* BaAgSb (P63/mmc): HSE06+SOC 300 K conductivity-to-relaxation-time ratio (undoped) 0.0030 ×10¹⁸ per Ω m s, 600 K conductivity-to-relaxation-time ratio (undoped) 0.19 ×10¹⁸ per Ω m s, 900 K conductivity-to-relaxation-time ratio (undoped) 0.97 ×10¹⁸ per Ω m s
* SrAgScTe<sub>3</sub> (P2<sub>1</sub>/m): HSE06+SOC 600 K conductivity-to-relaxation-time ratio (undoped) 0.0014 ×10¹⁸ per Ω m s, 900 K conductivity-to-relaxation-time ratio (undoped) 0.035 ×10¹⁸ per Ω m s
* Fe2P-type Pt2Ge (P-62m): r2SCAN+SOC (remark: The undoped crystal's own electrons and holes change the coefficient by 10 μV/K or more up to 10²¹ per cm³ at 300 K, up to 10²¹ at 600 K and up to 10²¹ at 900 K, and the second set's often at heavier doping and lower temperature too. Those values hang on the overlap, and on giving electrons and holes the same relaxation time. HSE06 gives these bands no gap) intrinsic σ/τ along the a axis at 300 K 250 ×10¹⁸ per Ω m s, intrinsic σ/τ along the a axis at 600 K 250 ×10¹⁸ per Ω m s, intrinsic σ/τ along the a axis at 900 K 250 ×10¹⁸ per Ω m s, ratio of c-axis electrical conductivity to relaxation time at 300 K without doping 470 ×10¹⁸ per Ω m s, ratio of c-axis electrical conductivity to relaxation time at 600 K without doping 460 ×10¹⁸ per Ω m s, ratio of c-axis electrical conductivity to relaxation time at 900 K without doping 460 ×10¹⁸ per Ω m s
* Y<sub>3</sub>BiO<sub>6</sub> (Cmc2<sub>1</sub>): r2SCAN+SOC intrinsic σ/τ along the a axis at 900 K 8.3e-05 ×10¹⁸ per Ω m s, conductivity-to-relaxation-time ratio (undoped, b direction, 900 K) 7.2e-05 ×10¹⁸ per Ω m s, ratio of c-axis electrical conductivity to relaxation time at 900 K without doping 8.2e-05 ×10¹⁸ per Ω m s
* RuPSe (P21/c): r2SCAN+SOC (remark: The undoped crystal's own electrons and holes change the coefficient by 10 μV/K or more up to 10¹⁹ per cm³ at 600 K and up to 10²⁰ at 900 K, and the second set's often at heavier doping and lower temperature too. Those values hang on the gap, and on giving electrons and holes the same relaxation time. r2SCAN usually makes a gap too narrow. HSE06 gives these bands a gap of 0.81 eV) 300 K conductivity-to-relaxation-time ratio (undoped) 0.0035 ×10¹⁸ per Ω m s, 600 K conductivity-to-relaxation-time ratio (undoped) 0.23 ×10¹⁸ per Ω m s, 900 K conductivity-to-relaxation-time ratio (undoped) 1.2 ×10¹⁸ per Ω m s
* BaGaSnH (P3m1): r2SCAN+SOC (remark: The undoped crystal's own electrons and holes change the coefficient by 10 μV/K or more up to 10¹⁸ per cm³ at 600 K and up to 10¹⁹ at 900 K, and the second set's often at heavier doping and lower temperature too. Those values hang on the gap, and on giving electrons and holes the same relaxation time. r2SCAN usually makes a gap too narrow. HSE06 gives these bands a gap of 0.69 eV) intrinsic σ/τ along the a axis at 300 K 0.00027 ×10¹⁸ per Ω m s, intrinsic σ/τ along the a axis at 600 K 0.045 ×10¹⁸ per Ω m s, intrinsic σ/τ along the a axis at 900 K 0.39 ×10¹⁸ per Ω m s, ratio of c-axis electrical conductivity to relaxation time at 300 K without doping 2.4e-05 ×10¹⁸ per Ω m s, ratio of c-axis electrical conductivity to relaxation time at 600 K without doping 0.0052 ×10¹⁸ per Ω m s, ratio of c-axis electrical conductivity to relaxation time at 900 K without doping 0.060 ×10¹⁸ per Ω m s
* Pb2Se5 (P1): HSE06+SOC 300 K conductivity-to-relaxation-time ratio (undoped) 2.1e-05 ×10¹⁸ per Ω m s, 600 K conductivity-to-relaxation-time ratio (undoped) 0.023 ×10¹⁸ per Ω m s, 900 K conductivity-to-relaxation-time ratio (undoped) 0.33 ×10¹⁸ per Ω m s
* BaIn<sub>2</sub>P<sub>2</sub> (P2<sub>1</sub>/m): HSE06+SOC 600 K conductivity-to-relaxation-time ratio (undoped) 0.00049 ×10¹⁸ per Ω m s, 900 K conductivity-to-relaxation-time ratio (undoped) 0.018 ×10¹⁸ per Ω m s
* Ag2HgSnTe2S2 (C2): HSE06+SOC undoped electrical conductivity over relaxation time along the best-conducting direction at 300 K 1.4e-05 ×10¹⁸ per Ω m s, undoped electrical conductivity over relaxation time along the best-conducting direction at 600 K 0.012 ×10¹⁸ per Ω m s, undoped electrical conductivity over relaxation time along the best-conducting direction at 900 K 0.15 ×10¹⁸ per Ω m s, intrinsic conductivity per relaxation time σ/τ at 300 K along the second most conductive axis 1.1e-05 ×10¹⁸ per Ω m s, intrinsic conductivity per relaxation time σ/τ at 600 K along the second most conductive axis 0.0099 ×10¹⁸ per Ω m s, intrinsic conductivity per relaxation time σ/τ at 900 K along the second most conductive axis 0.13 ×10¹⁸ per Ω m s
* InTeSe<sub>3</sub> (P2<sub>1</sub>/m): r2SCAN+SOC (remark: The undoped crystal's own electrons and holes change the coefficient by 10 μV/K or more up to 10²¹ per cm³ at 300 K, up to 10²¹ at 600 K and up to 10²¹ at 900 K, and the second set's often at heavier doping and lower temperature too. Those values hang on the overlap, and on giving electrons and holes the same relaxation time. r2SCAN can close a real gap. HSE06 gives these bands no gap) undoped electrical conductivity over relaxation time along the best-conducting direction at 300 K 73 ×10¹⁸ per Ω m s, undoped electrical conductivity over relaxation time along the best-conducting direction at 600 K 74 ×10¹⁸ per Ω m s, undoped electrical conductivity over relaxation time along the best-conducting direction at 900 K 76 ×10¹⁸ per Ω m s, intrinsic conductivity per relaxation time σ/τ at 300 K along the second most conductive axis 15 ×10¹⁸ per Ω m s, intrinsic conductivity per relaxation time σ/τ at 600 K along the second most conductive axis 16 ×10¹⁸ per Ω m s, intrinsic conductivity per relaxation time σ/τ at 900 K along the second most conductive axis 16 ×10¹⁸ per Ω m s
* FeRuP4 (P2/m): HSE06+SOC 600 K conductivity-to-relaxation-time ratio (undoped) 0.00018 ×10¹⁸ per Ω m s, 900 K conductivity-to-relaxation-time ratio (undoped) 0.012 ×10¹⁸ per Ω m s
* Hf<sub>2</sub>TlC MAX phase: r2SCAN+SOC (remark: The undoped crystal's own electrons and holes change the coefficient by 10 μV/K or more up to 10²¹ per cm³ at 300 K, up to 10²¹ at 600 K and up to 10²¹ at 900 K, and the second set's often at heavier doping and lower temperature too. Those values hang on the overlap, and on giving electrons and holes the same relaxation time. r2SCAN can close a real gap. HSE06 gives these bands no gap) 300 K conductivity-to-relaxation-time ratio (undoped) 330 ×10¹⁸ per Ω m s, 600 K conductivity-to-relaxation-time ratio (undoped) 340 ×10¹⁸ per Ω m s, 900 K conductivity-to-relaxation-time ratio (undoped) 340 ×10¹⁸ per Ω m s
* SrZnPF (P4/nmm): HSE06+SOC 900 K conductivity-to-relaxation-time ratio (undoped) 0.00032 ×10¹⁸ per Ω m s
* SbTeSe (C2/m): HSE06+SOC 300 K conductivity-to-relaxation-time ratio (undoped) 0.030 ×10¹⁸ per Ω m s, 600 K conductivity-to-relaxation-time ratio (undoped) 0.72 ×10¹⁸ per Ω m s, 900 K conductivity-to-relaxation-time ratio (undoped) 3.0 ×10¹⁸ per Ω m s
* stannite Cu₂ZnGeS₄: r2SCAN+SOC (remark: The undoped crystal's own electrons and holes change the coefficient by 10 μV/K or more up to 10¹⁹ per cm³ at 900 K, and the second set's often at heavier doping and lower temperature too. Those values hang on the gap, and on giving electrons and holes the same relaxation time. r2SCAN usually makes a gap too narrow. HSE06 gives these bands a gap of 1.64 eV) 600 K conductivity-to-relaxation-time ratio (undoped) 0.0028 ×10¹⁸ per Ω m s, 900 K conductivity-to-relaxation-time ratio (undoped) 0.066 ×10¹⁸ per Ω m s
* ZrCuSiP (P4/nmm): HSE06+SOC 300 K conductivity-to-relaxation-time ratio (undoped) 240 ×10¹⁸ per Ω m s, 600 K conductivity-to-relaxation-time ratio (undoped) 240 ×10¹⁸ per Ω m s, 900 K conductivity-to-relaxation-time ratio (undoped) 230 ×10¹⁸ per Ω m s
* TaS5 (P21/m): r2SCAN+SOC (remark: The undoped crystal's own electrons and holes change the coefficient by 10 μV/K or more up to 10²¹ per cm³ at 300 K, up to 10²¹ at 600 K and up to 10²¹ at 900 K, and the second set's often at heavier doping and lower temperature too. Those values, of which some even have their sign reversed, hang on the overlap, and on giving electrons and holes the same relaxation time. r2SCAN can close a real gap. HSE06 gives these bands no gap) undoped electrical conductivity over relaxation time along the best-conducting direction at 300 K 360 ×10¹⁸ per Ω m s, undoped electrical conductivity over relaxation time along the best-conducting direction at 600 K 360 ×10¹⁸ per Ω m s, undoped electrical conductivity over relaxation time along the best-conducting direction at 900 K 350 ×10¹⁸ per Ω m s, intrinsic conductivity per relaxation time σ/τ at 300 K along the second most conductive axis 52 ×10¹⁸ per Ω m s, intrinsic conductivity per relaxation time σ/τ at 600 K along the second most conductive axis 54 ×10¹⁸ per Ω m s, intrinsic conductivity per relaxation time σ/τ at 900 K along the second most conductive axis 56 ×10¹⁸ per Ω m s
* La<sub>2</sub>Zn<sub>6</sub>Ge<sub>3</sub> (P-62m): r2SCAN+SOC (remark: The undoped crystal's own electrons and holes change the coefficient by 10 μV/K or more up to 10²⁰ per cm³ at 300 K, up to 10²⁰ at 600 K and up to 10²¹ at 900 K, and the second set's often at heavier doping and lower temperature too. Those values, of which some even have their sign reversed, hang on the overlap, and on giving electrons and holes the same relaxation time. r2SCAN can close a real gap. HSE06 gives these bands no gap) 300 K conductivity-to-relaxation-time ratio (undoped) 39 ×10¹⁸ per Ω m s, 600 K conductivity-to-relaxation-time ratio (undoped) 43 ×10¹⁸ per Ω m s, 900 K conductivity-to-relaxation-time ratio (undoped) 49 ×10¹⁸ per Ω m s
* Rh(SO<sub>4</sub>)F (P-1): r2SCAN+SOC (remark: The undoped crystal's own electrons and holes change the coefficient by 10 μV/K or more up to 10¹⁸ per cm³ at 900 K, and the second set's often at heavier doping and lower temperature too. Those values hang on the gap, and on giving electrons and holes the same relaxation time. r2SCAN usually makes a gap too narrow. HSE06 gives these bands a gap of 3.23 eV) undoped electrical conductivity over relaxation time along the best-conducting direction at 900 K 0.0023 ×10¹⁸ per Ω m s, intrinsic conductivity per relaxation time σ/τ at 900 K along the second most conductive axis 0.00048 ×10¹⁸ per Ω m s, undoped electrical conductivity over relaxation time along the third principal axis at 900 K 0.00020 ×10¹⁸ per Ω m s
* CuGa<sub>2</sub>AsTe<sub>2</sub> (I-4m2): HSE06+SOC 600 K conductivity-to-relaxation-time ratio (undoped) 0.0013 ×10¹⁸ per Ω m s, 900 K conductivity-to-relaxation-time ratio (undoped) 0.039 ×10¹⁸ per Ω m s
* α-As2Te3 (C2/m): HSE06+SOC undoped electrical conductivity over relaxation time along the best-conducting direction at 300 K 7.9e-05 ×10¹⁸ per Ω m s, undoped electrical conductivity over relaxation time along the best-conducting direction at 600 K 0.056 ×10¹⁸ per Ω m s, undoped electrical conductivity over relaxation time along the best-conducting direction at 900 K 0.65 ×10¹⁸ per Ω m s, intrinsic conductivity per relaxation time σ/τ at 300 K along the second most conductive axis 3.5e-05 ×10¹⁸ per Ω m s, intrinsic conductivity per relaxation time σ/τ at 600 K along the second most conductive axis 0.025 ×10¹⁸ per Ω m s, intrinsic conductivity per relaxation time σ/τ at 900 K along the second most conductive axis 0.30 ×10¹⁸ per Ω m s
* AgAsO<sub>3</sub> (R-3): r2SCAN+SOC (remark: The undoped crystal's own electrons and holes change the coefficient by 10 μV/K or more up to 10¹⁹ per cm³ at 900 K, and the second set's often at heavier doping and lower temperature too. Those values hang on the gap, and on giving electrons and holes the same relaxation time. r2SCAN usually makes a gap too narrow. HSE06 gives these bands a gap of 2.17 eV) 600 K conductivity-to-relaxation-time ratio (undoped) 0.00096 ×10¹⁸ per Ω m s, 900 K conductivity-to-relaxation-time ratio (undoped) 0.040 ×10¹⁸ per Ω m s
* Bi3InTe6 (R3m): r2SCAN+SOC (remark: The undoped crystal's own electrons and holes change the coefficient by 10 μV/K or more up to 10¹⁹ per cm³ at 300 K, up to 10²⁰ at 600 K and up to 10²⁰ at 900 K, and the second set's often at heavier doping and lower temperature too. Those values, of which some even have their sign reversed, hang on the gap, and on giving electrons and holes the same relaxation time. r2SCAN usually makes a gap too narrow. HSE06 gives these bands a gap of 0.03 eV) intrinsic σ/τ along the a axis at 300 K 0.99 ×10¹⁸ per Ω m s, intrinsic σ/τ along the a axis at 600 K 2.7 ×10¹⁸ per Ω m s, intrinsic σ/τ along the a axis at 900 K 5.0 ×10¹⁸ per Ω m s, ratio of c-axis electrical conductivity to relaxation time at 300 K without doping 0.22 ×10¹⁸ per Ω m s, ratio of c-axis electrical conductivity to relaxation time at 600 K without doping 0.52 ×10¹⁸ per Ω m s
* GeSb<sub>2</sub>Se<sub>4</sub> (R3m): HSE06+SOC 300 K conductivity-to-relaxation-time ratio (undoped) 0.32 ×10¹⁸ per Ω m s, 600 K conductivity-to-relaxation-time ratio (undoped) 1.5 ×10¹⁸ per Ω m s, 900 K conductivity-to-relaxation-time ratio (undoped) 3.5 ×10¹⁸ per Ω m s